* Ti5RhPt2 [P-4m2]: r2SCAN volume-normalised absorption cross-section of a small spherical particle in water over 400–700 nm 12 μm²/μm³, volume-normalised absorption cross-section of a small spherical particle in water over 700–1350 nm 4.1 μm²/μm³
* Y6GeC2S3 [C2/m]: r2SCAN volume-normalised absorption cross-section of a small spherical particle in water over 400–700 nm 14 μm²/μm³, volume-normalised absorption cross-section of a small spherical particle in water over 700–1350 nm 6.1 μm²/μm³
* NiPt2Cu [P4/mmm]: r2SCAN volume-normalised absorption cross-section of a small spherical particle in water over 400–700 nm 15 μm²/μm³, volume-normalised absorption cross-section of a small spherical particle in water over 700–1350 nm 3.3 μm²/μm³
* IrAl3 [P4_2/mnm]: r2SCAN volume-normalised absorption cross-section of a small spherical particle in water over 400–700 nm 10 μm²/μm³, volume-normalised absorption cross-section of a small spherical particle in water over 700–1350 nm 2.3 μm²/μm³
* Nb2BN [Cmcm]: r2SCAN volume-normalised absorption cross-section of a small spherical particle in water over 400–700 nm 12 μm²/μm³, volume-normalised absorption cross-section of a small spherical particle in water over 700–1350 nm 5.7 μm²/μm³
* Ca2Cu2As3 [Cmcm]: r2SCAN volume-normalised absorption cross-section of a small spherical particle in water over 400–700 nm 8.2 μm²/μm³, volume-normalised absorption cross-section of a small spherical particle in water over 700–1350 nm 13 μm²/μm³
* SrPtN [P4/mmm]: r2SCAN volume-normalised absorption cross-section of a small spherical particle in water over 400–700 nm 16 μm²/μm³, volume-normalised absorption cross-section of a small spherical particle in water over 700–1350 nm 2.2 μm²/μm³
* Co4In [I4/m]: r2SCAN volume-normalised absorption cross-section of a small spherical particle in water over 400–700 nm 20 μm²/μm³, volume-normalised absorption cross-section of a small spherical particle in water over 700–1350 nm 4.9 μm²/μm³
* Y4Ga6Al7 [Im-3m]: r2SCAN volume-normalised absorption cross-section of a small spherical particle in water over 400–700 nm 11 μm²/μm³, volume-normalised absorption cross-section of a small spherical particle in water over 700–1350 nm 3.1 μm²/μm³
* LaIr3B2 [P6/mmm]: r2SCAN volume-normalised absorption cross-section of a small spherical particle in water over 400–700 nm 12 μm²/μm³, volume-normalised absorption cross-section of a small spherical particle in water over 700–1350 nm 4.4 μm²/μm³
* InNb6S8 [P-3]: r2SCAN volume-normalised absorption cross-section of a small spherical particle in water over 400–700 nm 13 μm²/μm³, volume-normalised absorption cross-section of a small spherical particle in water over 700–1350 nm 3.7 μm²/μm³
* CrFeRh2 [Pmmm]: r2SCAN volume-normalised absorption cross-section of a small spherical particle in water over 400–700 nm 8.6 μm²/μm³, volume-normalised absorption cross-section of a small spherical particle in water over 700–1350 nm 2.6 μm²/μm³
* Sc3Ru5Si2 [P4/mbm]: r2SCAN volume-normalised absorption cross-section of a small spherical particle in water over 400–700 nm 12 μm²/μm³, volume-normalised absorption cross-section of a small spherical particle in water over 700–1350 nm 7.8 μm²/μm³
* Sr2Ag4SnBi3 [P-4m2]: r2SCAN+rVV10 volume-normalised absorption cross-section of a small spherical particle in water over 400–700 nm 16 μm²/μm³, volume-normalised absorption cross-section of a small spherical particle in water over 700–1350 nm 8.6 μm²/μm³
* Y3Te4 [C2/m]: r2SCAN+rVV10 volume-normalised absorption cross-section of a small spherical particle in water over 400–700 nm 6.7 μm²/μm³, volume-normalised absorption cross-section of a small spherical particle in water over 700–1350 nm 11 μm²/μm³
* Ti2Au8Al [Immm]: r2SCAN volume-normalised absorption cross-section of a small spherical particle in water over 400–700 nm 12 μm²/μm³, volume-normalised absorption cross-section of a small spherical particle in water over 700–1350 nm 5.0 μm²/μm³
* LaCo2Sb2 [P4/nmm]: r2SCAN volume-normalised absorption cross-section of a small spherical particle in water over 400–700 nm 15 μm²/μm³, volume-normalised absorption cross-section of a small spherical particle in water over 700–1350 nm 7.9 μm²/μm³
* LaPdCuAu [R3m]: r2SCAN volume-normalised absorption cross-section of a small spherical particle in water over 400–700 nm 19 μm²/μm³, volume-normalised absorption cross-section of a small spherical particle in water over 700–1350 nm 5.6 μm²/μm³
* ordered Sr0.5Ca0.5LaS2 [P2/m]: r2SCAN+rVV10 volume-normalised absorption cross-section of a small spherical particle in water over 400–700 nm 12 μm²/μm³, volume-normalised absorption cross-section of a small spherical particle in water over 700–1350 nm 33 μm²/μm³
* SrLaIr2Ga2 [P-3m1]: r2SCAN volume-normalised absorption cross-section of a small spherical particle in water over 400–700 nm 17 μm²/μm³, volume-normalised absorption cross-section of a small spherical particle in water over 700–1350 nm 5.8 μm²/μm³
* Zr2RhZn [Amm2]: r2SCAN volume-normalised absorption cross-section of a small spherical particle in water over 400–700 nm 15 μm²/μm³, volume-normalised absorption cross-section of a small spherical particle in water over 700–1350 nm 4.3 μm²/μm³
* BaMgAlSi2 [I-4m2]: r2SCAN volume-normalised absorption cross-section of a small spherical particle in water over 400–700 nm 10 μm²/μm³, volume-normalised absorption cross-section of a small spherical particle in water over 700–1350 nm 6.1 μm²/μm³
* Cu2TaS4 [P-42m]: r2SCAN+rVV10 volume-normalised absorption cross-section of a small spherical particle in water over 400–700 nm 3.3 μm²/μm³, volume-normalised absorption cross-section of a small spherical particle in water over 700–1350 nm 4.2 μm²/μm³
* TiNiRuGa [F-43m]: r2SCAN volume-normalised absorption cross-section of a small spherical particle in water over 400–700 nm 8.4 μm²/μm³, volume-normalised absorption cross-section of a small spherical particle in water over 700–1350 nm 3.7 μm²/μm³
* Pt8Ga2Si [C2/m]: r2SCAN volume-normalised absorption cross-section of a small spherical particle in water over 400–700 nm 15 μm²/μm³, volume-normalised absorption cross-section of a small spherical particle in water over 700–1350 nm 4.4 μm²/μm³
* Mg5RhPt6 [Immm]: r2SCAN volume-normalised absorption cross-section of a small spherical particle in water over 400–700 nm 17 μm²/μm³, volume-normalised absorption cross-section of a small spherical particle in water over 700–1350 nm 3.8 μm²/μm³
* Ba2Sn3Bi2 [C2/m]: r2SCAN+rVV10 volume-normalised absorption cross-section of a small spherical particle in water over 400–700 nm 14 μm²/μm³, volume-normalised absorption cross-section of a small spherical particle in water over 700–1350 nm 4.8 μm²/μm³
* SrAg2Zn9 [R-3m]: r2SCAN volume-normalised absorption cross-section of a small spherical particle in water over 400–700 nm 10 μm²/μm³, volume-normalised absorption cross-section of a small spherical particle in water over 700–1350 nm 3.4 μm²/μm³
* HfCu2Zn [P6_3/mmc]: r2SCAN volume-normalised absorption cross-section of a small spherical particle in water over 400–700 nm 15 μm²/μm³, volume-normalised absorption cross-section of a small spherical particle in water over 700–1350 nm 8.1 μm²/μm³
* BaNi2Ir [R-3m]: r2SCAN volume-normalised absorption cross-section of a small spherical particle in water over 400–700 nm 13 μm²/μm³, volume-normalised absorption cross-section of a small spherical particle in water over 700–1350 nm 2.9 μm²/μm³
* SrPt2Al5 [Immm]: r2SCAN volume-normalised absorption cross-section of a small spherical particle in water over 400–700 nm 17 μm²/μm³, volume-normalised absorption cross-section of a small spherical particle in water over 700–1350 nm 5.0 μm²/μm³
* Ba2CuZn3Sn4 [P-4m2]: r2SCAN volume-normalised absorption cross-section of a small spherical particle in water over 400–700 nm 14 μm²/μm³, volume-normalised absorption cross-section of a small spherical particle in water over 700–1350 nm 7.3 μm²/μm³